DFT results

We ran DFT-PBE on Cs3K9In2As6 (Pm) and found that its mean Cs–neighbor distance (11 nearest neighbors) is 3.809 angstrom and its mean K–neighbor distance (11 nearest neighbors) is 3.788 angstrom.